DFT results

* monoclinic Cd2 Ni1 O6 Te1 in P2₁/c: r2SCAN+U closest Te–O contact distance 1.93 angstrom, closest Ni–O contact distance 2.06 angstrom, closest Cd–O contact distance 2.24 angstrom
* orthorhombic Mg1 Sc2 Sn2 in Cmc2₁: r²SCAN closest Mg–Sn contact distance 2.73 angstrom, closest Sc–Sn contact distance 2.98 angstrom
* hexagonal Cu2 Ni3 Y1 in P6/mmm: r²SCAN closest Ni–Cu contact distance 2.42 angstrom, closest Y–Cu contact distance 2.84 angstrom
* orthorhombic Fr1 O6 Te1 V1 in Imma: r²SCAN closest V–O contact distance 1.83 angstrom, closest Te–O contact distance 1.91 angstrom, closest Fr–O contact distance 3.10 angstrom